cubic LaCu<sub>12</sub>Be in Fm-3c, #226 by DFT-r2SCAN → interband ε2 (0.5 eV) 118, interband ε2 (0.75 eV) 70, interband ε2 (1 eV) 38, interband ε2 (1.25 eV) 27, interband ε2 (1.5 eV) 22, interband ε2 (2 eV) 11
orthorhombic ScSbO<sub>4</sub> in Cmmm, #65, positive charge carriers (holes) by HSE06 with spin–orbit coupling → Seebeck coefficient at 900 K (doping 1e+18 per cm³) 713 μV/K, Seebeck coefficient at 900 K (doping 1e+19 per cm³) 515 μV/K, Seebeck coefficient at 900 K (doping 1e+20 per cm³) 319 μV/K, Seebeck coefficient at 900 K (doping 1e+21 per cm³) 147 μV/K
hexagonal Mn<sub>4</sub>AlSiC<sub>2</sub> in P-6m2, #187 by DFT-r2SCAN → electrons per atom (filled shells, Mn 3d) 5.7, band centre from the Fermi level (filled shells, Mn 3d) -2.95 eV, electrons per atom (filled shells, Al 3p) 2.4, band centre from the Fermi level (filled shells, Al 3p) -3.92 eV, electrons per atom (filled shells, Si 3p) 2.9, band centre from the Fermi level (filled shells, Si 3p) -4.80 eV
orthorhombic Ca<sub>3</sub>Ag<sub>3</sub>Al<sub>8</sub> in Immm, #71 by DFT-r2SCAN → plasma frequency 4.03 eV, rms Fermi velocity 6.86 ×10⁵ m/s, resistivity times mean free path 21.6 ×10⁻¹⁶ Ω m², lowest plasma frequency 3.74 eV, highest plasma frequency 4.24 eV, resistivity times mean free path along best axis 19.2 ×10⁻¹⁶ Ω m²
(1 1 1) B2 CuZn surface, terminated by Zn over Cu by DFT-r2SCAN → work function 4.28 eV
orthorhombic Hf<sub>3</sub>SnB in Cmcm, #63 by DFT-r2SCAN → elastic constant (C44) 91.9 GPa, elastic constant (C55) 93.5 GPa, elastic constant (C66) 108 GPa
orthorhombic Nb<sub>6</sub>AlSn in Amm2, #38 by DFT-r2SCAN → absorption of a small sphere in water (400 to 700 nm) 11 μm²/μm³, absorption of a small sphere in water (700 to 1350 nm) 3.7 μm²/μm³
monoclinic Na<sub>3</sub>Fe<sub>2</sub>Cl<sub>8</sub> in C2/m, #12 by r2SCAN+U+rVV10 → mean Bader basin volume (Na) 9.1 Å³, mean Bader basin volume (Fe) 12.3 Å³, mean Bader basin volume (Cl) 33.4 Å³
triclinic AgCu<sub>2</sub>MgO<sub>2</sub>(SeO<sub>4</sub>)<sub>2</sub> in P1, #1 by r2SCAN shifted to the HSE06 gap → refractive index at 589 nm (at 52° from b) 2.63, refractive index at 589 nm (at 42° from c) 2.03, refractive index at 589 nm (at 49° from a) 2.40
tetragonal germanium disulfide in I-42d, #122, germanium self-interstitial by r2SCAN with HSE06 band edges → transition level above valence band (+2/0) 1.82 eV, transition level below conduction band (+2/0) 1.88 eV, transition level above valence band (0/-2) 2.67 eV, transition level below conduction band (0/-2) 1.03 eV
AgTe in Pnma by r2SCAN+rVV10 (remark: has imaginary modes) → most imaginary phonon frequency -13 cm-1, highest phonon frequency 155 cm-1, highest longitudinal phonon frequency at gamma 155 cm-1
tetragonal Ba<sub>7</sub>InSb<sub>2</sub>O<sub>2</sub> in I4/mmm, #139 by r2SCAN+rVV10 → nearest neighbours (Ba–O) 2.66 Å, nearest neighbours (Ba–Sb) 3.49 Å, nearest neighbours (Ba–In) 3.76 Å